First-principles data

At the PBEsol+DMFT level, cubic vanadium monocarbide (VC) (shear strain of +2.25% between the [110] and [001] directions) shows a γel of 3.014 mJ/(mol K²). When unstrained VC (Fm-3m) is measured, the Sommerfeld coefficient is 3.14 mJ/(mol K²) (nearly stoichiometric composition).
According to r2SCAN, CaFe2In3 [Cmcm] has an E_hull of 264 meV per atom, an atomization energy per atom of 3.13 eV per atom, a Fermi-level density of states of 0.42 per eV per atom, a bare Sommerfeld coefficient of 5.88 mJ/(mol K²) and a mass per unit volume of 6.32 g/cm³.
At the PBEsol+DMFT level, Hf4NiSi [I422] shows a γel of 16.200 mJ/(mol K²).
At the r2SCAN level, LaZr2Si4 [Immm] shows an E_hull of 98 meV per atom, an atomization energy per atom of 5.62 eV per atom, a Fermi-level density of states of 0.39 per eV per atom, a bare Sommerfeld coefficient of 6.44 mJ/(mol K²) and a mass per unit volume of 5.35 g/cm³.
According to r2SCAN+rVV10, In5As3S3 [Pmm2] has a 50 K vibrational entropy of 73 J/(mol K), a 100 K vibrational entropy of 165 J/(mol K), a 200 K vibrational entropy of 310 J/(mol K), a 298 K vibrational entropy of 409 J/(mol K), a 600 K vibrational entropy of 594 J/(mol K) and a 1000 K vibrational entropy of 733 J/(mol K).
At the r2SCAN+rVV10 level, a-(TiO2)0.684(Ga2O3)0.316 (remark: a learned potential made the glass) shows a phonon entropy Sph (T = 300 K) of 2.14 k_B per atom and a zero-point energy of 73.7 meV per atom.
At the r2SCAN+rVV10 level, Lu6MoSb2 [P-62m] shows an E_hull of 0.0 meV per atom, an atomization energy per atom of 4.95 eV per atom, a Fermi-level density of states of 0.26 per eV per atom, a bare Sommerfeld coefficient of 5.40 mJ/(mol K²), a mass per unit volume of 10.07 g/cm³ and a SOC-corrected formation energy of -0.605 eV per atom.
At the r2SCAN+rVV10 level, Ba2InN [Cmcm] shows an E_hull of 82 meV per atom, an atomization energy per atom of 3.57 eV per atom, a Fermi-level density of states of 0.42 per eV per atom, a bare Sommerfeld coefficient of 4.00 mJ/(mol K²) and a mass per unit volume of 5.68 g/cm³.
According to PBEsol+DMFT, TiPtAg [I4mm] has a γel of 4.173 mJ/(mol K²).
According to r2SCAN, ZrTiSnC [P63mc] has an E_hull of 31 meV per atom, an atomization energy per atom of 6.12 eV per atom, a Fermi-level density of states of 0.43 per eV per atom, a bare Sommerfeld coefficient of 4.00 mJ/(mol K²), a mass per unit volume of 6.80 g/cm³ and a SOC-corrected formation energy of -0.809 eV per atom.
According to r2SCAN, La3FeC3 [Cmcm] has an E_hull of 109 meV per atom, an atomization energy per atom of 5.75 eV per atom, a Fermi-level density of states of 0.33 per eV per atom, a bare Sommerfeld coefficient of 5.39 mJ/(mol K²) and a mass per unit volume of 6.48 g/cm³.
According to PET-OMAD-S (machine-learned potential), Ge3HfO8 [P2/m] has a lowest optical phonon frequency at Γ (imaginary shown as negative) of 106.3 cm^-1, a directionally averaged linear coefficient of thermal expansion (CTE) at 300 K of 4.995 10⁻⁶/K, a Grüneisen parameter at 300 K of 1.119, an isobaric heat capacity at 300 K of 218.8 J/(mol K) and a third-law entropy at 298.15 K of 199.2 J/(mol K).
At the PBEsol+DMFT level, Y2Cr2CoAl [C2/m] shows a γel of 28.080 mJ/(mol K²).
At the r2SCAN level, Sc2Ir3Ge [R-3m] shows an E_hull of 78 meV per atom, an atomization energy per atom of 6.43 eV per atom, a Fermi-level density of states of 0.61 per eV per atom, a bare Sommerfeld coefficient of 8.64 mJ/(mol K²), a mass per unit volume of 12.48 g/cm³ and a SOC-corrected formation energy of -0.879 eV per atom.
At the PBEsol+DMFT level, the (10-10) surface plane of Ni5Si [P-62m] (film thickness 3.7 Å) shows a γel of 98.94 mJ/(mol K²).
According to r2SCAN, Cu3Te2 [P-421m] has an E_hull of 12 meV per atom, an atomization energy per atom of 3.32 eV per atom, a Fermi-level density of states of 0.78 per eV per atom, a bare Sommerfeld coefficient of 9.20 mJ/(mol K²), a mass per unit volume of 7.25 g/cm³ and a SOC-corrected formation energy of -0.068 eV per atom.
According to r2SCAN, Sc3AgGa2 [P-3m1] has an E_hull of 28 meV per atom, an atomization energy per atom of 3.98 eV per atom, a Fermi-level density of states of 0.61 per eV per atom, a bare Sommerfeld coefficient of 8.64 mJ/(mol K²) and a mass per unit volume of 5.52 g/cm³.
According to PBEsol+DMFT, the (100) surface of YFeB [P4/nmm] (12.3 Å film) has a γel of 11.676 mJ/(mol K²).
According to r2SCAN+rVV10, a-Si0.8B0.2O1.244N0.437 (remark: a learned potential made the glass; the cells have voids) has a phonon entropy Sph (T = 300 K) of 1.49 k_B per atom and a zero-point energy of 112 meV per atom.
At the r2SCAN level, TbCo9Si2 [I41/amd] shows an E_hull of 94 meV per atom, a Fermi-level density of states of 0.72 per eV per atom, a bare Sommerfeld coefficient of 20.3 mJ/(mol K²), a mass per unit volume of 8.45 g/cm³ and a non-4f contribution to the total magnetic moment of 12.74 μB per formula unit.
At the PBEsol+DMFT level, Cr5Pb [Cmmm] shows a γel of 40.080 mJ/(mol K²).
According to r2SCAN, Y2HfIr4Si3 [P-4m2] has an E_hull of 22 meV per atom, an atomization energy per atom of 6.83 eV per atom, a Fermi-level density of states of 0.36 per eV per atom, a bare Sommerfeld coefficient of 8.5 mJ/(mol K²), a mass per unit volume of 11.41 g/cm³ and a SOC-corrected formation energy of -1.111 eV per atom.
According to PBEsol+DMFT, La2Pd3CuGa4 [P-4m2] (-2.4% uniaxial strain along [100]) has a γel of 16.08 mJ/(mol K²).
At the r2SCAN level, Nb2Pd5Pt5 [C2/m] shows an E_hull of 0.0 meV per atom, an atomization energy per atom of 5.64 eV per atom, a Fermi-level density of states of 0.49 per eV per atom, a bare Sommerfeld coefficient of 13.8 mJ/(mol K²), a mass per unit volume of 15.27 g/cm³ and a SOC-corrected formation energy of -0.483 eV per atom.